Calculated properties

GW (G₀W₀@r2SCAN) gives Rb3AuC4N4 [R3c] (on the lattice of K3AuC4N4) a theoretical smallest direct gap of 6.786 eV. HSE06 gives the (100) ZnIn2SnSb4 surface [I-42m] (16.0 Å slab) a theoretical smallest direct gap of 0.824 eV. HSE06 predicts that Pb2CdUO8 [Pmmm] has a theoretical band gap of 1.19 eV. r²SCAN predicts that YInGaSn [Pmmm] has a resistivity times mean free path along worst axis of 15.9 ×10⁻¹⁶ Ω m². r2SCAN+U gives BaFeF6 [I4/mmm] an other spins edge below the valence band top of 1.11 eV and an other spins edge above the conduction band bottom of 2.01 eV. PBEsol predicts that the (101) SrCaTl surface [Pnma] has a work function of 2.93 eV. r2SCAN+rVV10 gives Pt(001) on TiO2(101) (anatase structure) (remark: this method failed a lab check: a work of adhesion's change between two substrates) a work of separation of 0.97 J/m², a work of adhesion (at most twice the metal's surface energy) of 0.97 J/m² and a contact angle of 128 degrees. r2SCAN+U predicts that Mg2NiO3 [P-3m1] has a mean on site force constant (Mg) of 189 N/m, a mean on site force constant (Ni) of 207 N/m and a mean on site force constant (O) of 194 N/m. HSE06 gives oxygen-site nitrogen (N_O) in amorphous O66.67Ge33.33 (remark: this method missed its lab check; a learned potential made the glass; often inside a band) a standard deviation over sites of the vertical level above valence band (charge 0 to +1) of 0.09 eV. r2SCAN+rVV10 predicts that Sr2Ag3AuSb4 [P-4m2] has a states at Fermi level with spin-orbit coupling of 0.27 per eV per atom. r²SCAN predicts that La3Pd4Si2 [C2/m] has an electrons per atom (filled shells, Si 3p) of 2.9 and a band centre from the Fermi level (filled shells, Si 3p) of -2.44 eV. r²SCAN gives Sr2AgFe2N3 [C2/c] an energy above hull of 18 meV/atom, a cohesive energy of 4.32 eV/atom and a density of 5.64 g/cm³.